First-principles data

Task: estimate the DFT-r2SCAN result for Pu$_{3}$AcK$_{2}$O$_{12}$ (space group R-3m).
Answer: unit cell volume (hexagonal axes) 922.3 Å³, number of formula units Z 3 and volume per atom 17.08 Å³

Task: estimate the DFT-PBE result for Ga$_{2}$Cd$_{3}$O$_{6}$ (space group R3m).
Answer: cell volume (hexagonal axes) 457.7 Å³ and number of atoms in the cell 33

Task: estimate the DFT-PBEsol result for Al$_{2}$Au$_{2}$Ni$_{2}$TaZr (space group P3m1).
Answer: unit cell volume 125.9 Å³ and number of formula units Z 1

Task: estimate the DFT-HSE06 result for Pt$_{2}$Cu$_{3}$Fe$_{4}$ (space group Imm2).
Answer: unit cell volume 239.9 Å³, number of atoms in the cell 18 and volume per atom 13.33 Å³